Computed values

We ran PET-OMAD-S (machine-learned potential) on InWO2 (space group R-3m) and found that its volume of the conventional unit cell (hexagonal axes, 12 atoms) is 161.4 Å³.

We ran DFT-r2SCAN on LuIrO4 (space group C2/m) and found that its volume of the conventional unit cell (Z = 12) is 859.7 Å³.

When Co2Sc2Se5 (space group I4/mmm) is calculated with r2SCAN+rVV10, the volume of the conventional unit cell is 354.2 Å³ and the number of formula units Z is 2.

We ran r2SCAN+U+rVV10 on CoMn2O6 (space group P-31m) and found that its volume of the conventional unit cell (9 atoms) is 92.61 Å³.

When Mg2YZn3 (space group P4/mmm) is calculated with DFT (LDA), the volume of the conventional unit cell is 106.9 Å³ and the number of atoms in the cell is 6.

When NbS2Br2 (space group P-1) is calculated with r2SCAN+D3(BJ), the volume of the conventional unit cell (Z = 2) is 244.4 Å³.

We ran r2SCAN+SOC on SrMg2AuAg (space group Fmm2) and found that its volume of the conventional unit cell (Z = 4) is 482.6 Å³.

When MgZn3O2S2 (space group C2) is calculated with DFT-PBEsol, the volume of the conventional unit cell is 245.6 Å³ and the number of formula units Z is 2.